Simulation summary

AuLiTe (space group F-43m)
functional: r²SCAN+rVV10
decomposition energy ΔEd (compound minus competing phases): 33 meV/atom
electronic density of states at the Fermi level N(EF): 0.01 per eV per atom

BiGeTaO6 (space group P-1)
functional: r²SCAN+rVV10
decomposition energy ΔEd (compound minus competing phases): 28 meV/atom

LuScCl3 (space group C2/m)
functional: HSEsol
decomposition energy ΔEd (compound minus competing phases): 22 meV/atom

Au4Ho (space group Pmm2)
functional: PBE
decomposition energy ΔEd (compound minus competing phases): 23 meV/atom

Mg6SbPN2 (space group P4/mmm)
functional: r2SCAN
decomposition energy ΔEd (compound minus competing phases): 15 meV/atom

dithallium tritelluride (space group Pnma)
functional: r2SCAN
decomposition energy ΔEd (compound minus competing phases): 9 meV/atom

As2TeSe2 (space group R3m)
functional: r²SCAN+rVV10
decomposition energy ΔEd (compound minus competing phases): 21 meV/atom

Zr2Te3Cl4 (space group Cm)
functional: r²SCAN+D4
decomposition energy ΔEd (compound minus competing phases): 34 meV/atom

Mn2LiKO4 (space group Pmn2_1)
functional: r²SCAN+U+rVV10
decomposition energy ΔEd (compound minus competing phases): 18 meV/atom

Cu3Zr2Mg (space group P-3m1)
functional: PBE
decomposition energy ΔEd (compound minus competing phases): 39 meV/atom

nickel hydroxide (space group Pmn2_1)
functional: r2SCAN
decomposition energy ΔEd (compound minus competing phases): 43 meV/atom

Al3Li2Cs2Cl13 (space group P1)
functional: r²SCAN+rVV10
decomposition energy ΔEd (compound minus competing phases): 39 meV/atom